DFT results

Within DFT-r2SCAN, trigonal LiNpCu2P2 (space group P-3m1) is found to have a N(EF) with SOC of 0.11 per eV per atom.
Within DFT-r2SCAN, SrLa2TiN4 (space group Cmcm) is found to have a n(N 2p) per atom summed over filled states of 4.1 and a band center ε_2p − E_VBM of occupied N states of -1.64 eV.
Within DFT-r2SCAN, Pd substituting for S in orthorhombic InS (space group Pnnm) (1 in 16) (remark: doubtful: it relaxed to a cell whose proportions differ from the given one's by over 8%) is found to have a ΔE_sub of 1.83 eV.
Within r2SCAN+rVV10 with HSE06 band edges, the Ni3Se2(01-12)/Si2CN4(100) interface (remark: this method failed a lab check: a barrier's change between two metals on one substrate) is found to have an Ec − EF at the interface of 3.80 eV and an EF − Ev at the interface of 1.97 eV.
Within r2SCAN+SOC, Lu2MoO6 (space group I-42m) is found to have a SOC-induced valence-band spin splitting of 13 meV and a CB spin splitting of 5 meV.
Fm-3m VN(100) on R-3m KNdTe2(10-11) was studied in r2SCAN+rVV10 with HSE06 band edges (remark: this method failed a lab check: a barrier's change between two metals on one substrate; 4f levels left out), where its Ec − EF at the interface equals 0.162 eV and its EF − Ev at the interface equals 1.43 eV.
Within DFT-r2SCAN, Ag7Nb(SO4)6 (space group R-3) is found to have an elastic modulus c15 of 3.8 GPa.
MnSe2O5 (space group C2/c) was studied in r2SCAN+U, where its calculated direct band gap equals 2.82 eV.
Dy6Fe2In (space group Immm) was studied in DFT-r2SCAN, where its bulk modulus equals 54 GPa.
Within r2SCAN+SOC, ScFe3Rh4 (space group P4/mmm) is found to have a spin part of the magnetisation of 1.37 T.
Within r2SCAN+rVV10, non-crystalline Hf0.56La0.27Si0.17O1.052N0.542 (remark: a learned potential made the glass; this method failed its lab check; its conductivities tend to be low) is found to have an AF thermal conductivity at 600 K of 0.822 W/mK.
orthorhombic Mo4W3Al (space group Pmmm) was studied in DFT-PBEsol, where its min. optical phonon freq. at Γ (imag. as negative) equals 89.76 cm⁻¹, its electron-phonon mass enhancement parameter λ equals 0.527 and its electron MFP at 300 K equals 4.301 nm.